First-principles data

[r²SCAN] YZrMn4Ge4 in P4/mmm: L* value = 73, CIE a* = 2, b* = 1, chroma C* = 3